Computed values

| crystal | space group | theory | result |
|---|---|---|---|
| Sn$_{4}$PbSeTe$_{4}$ | I4mm, No. 107 | HSE | conventional cell volume 641.3 Å³; number of formula units Z 2 |
| ilmenite cobalt(II) titanate | - | r²SCAN | unit-cell volume (hexagonal axes) 305.7 Å³; number of formula units Z 6 |
| HgGeF6 | P4/mmm | r2SCAN+D3(BJ) | unit cell volume 147.6 Å³; number of formula units Z 1; volume per atom 18.45 Å³ |
| magnesium cadmium aluminum oxide (MgCdAl$_{4}$O$_{8}$) | F-43m, No. 216 | r2SCAN+D3(BJ) | unit cell volume 554.9 Å³; number of atoms in the cell 56 |